DFT results

YVO3 (Pnma) by r2SCAN → density 5.56 g/cm^3, ΔE vs. competing phases -42 meV per atom, cohesive energy 6.77 eV atom⁻¹
TlBeF5 (I-4) by HSE06 → calculated minimum vertical gap between the valence and conduction bands 5.64 eV